Simulation summary

| formula | space group | system | method | result |
|---|---|---|---|---|
| stillwellite-(Ce) (CeSiBO5) | - | - | r2SCAN+U and HSE06 | largest shear thickness coupling k2 0.7 %; largest clamped film e31f 0.37 C/m²; largest harvesting figure 1.4 GPa |
| Ti6SnBi2 | P-62m | - | DFT-r2SCAN | permittivity at 633 nm (ε1) 0.55; permittivity at 633 nm (ε2) 13 |
| NaCuPaSe3 | Cmcm | - | DFT-r2SCAN | electron density of states mass 8.2 m_e; effective density of conduction states at 300 K 5.8e+20 per cm³; distance to the next conduction band of its spin 0.00 eV; hole density of states mass 24 m_e; effective density of valence states at 300 K 3e+21 per cm³; distance to the next valence band of its spin 0.00 eV |
| ordered Hf0.875Zr0.125O2 | P1 | - | DFT-r2SCAN | percent change of axes for 1 percent of volume (a) 0.32; percent change of axes for 1 percent of volume (b) 0.32; percent change of axes for 1 percent of volume (c) 0.33 |
| Ta2WVSe8 | P3m1 | - | DFT-HSE06 | largest spin moment on one atom 1.341 μB |
| Cu3(PO4)2 (copper(II) phosphate) | P21/c | - | r2SCAN+U | field gradient Vzz (P) -2.52 ×10²¹ V/m²; field gradient's asymmetry (P) 0.70 |
| MgCdGe2P4 | I-4 | negative charge carriers (e⁻) | HSE06 + SOC | Seebeck coefficient at 600 K (doping 1e+18 per cm³) -628 μV/K; Seebeck coefficient at 600 K (doping 1e+19 per cm³) -431 μV/K; Seebeck coefficient at 600 K (doping 1e+20 per cm³) -244 μV/K; Seebeck coefficient at 600 K (doping 1e+21 per cm³) -105 μV/K |
| Au2InSb | Pm | - | DFT-r2SCAN | bulk modulus 79 GPa |
| Dy(IO3)3 (dysprosium iodate) | P21/c | Ca incorporated on the Dy sublattice, chemical potentials set by the host's decomposition products | r2SCAN with HSE06 band edges | formation energy with Fermi level at valence band top (charge +1) 1.22 eV; formation energy with Fermi level at valence band top (charge 0) 1.59 eV; formation energy with Fermi level at valence band top (charge -1) 2.85 eV |
| Sr5Ge7 | P-62m | - | DFT-r2SCAN | formation energy -0.60 eV per atom |
| ScSiS3 | C2/m | - | G₀W₀@r2SCAN | computed least direct gap by G0W0 with spin-orbit coupling 2.66 eV; computed excess of the least direct gap over the band gap by G0W0 with spin-orbit coupling 0.09 eV |
| KZn4SbO7 | P63mc | T = 600 K | DFT-r2SCAN | frequency below which heat is carried (50%) 61 cm-1; frequency below which heat is carried (90%) 151 cm-1 |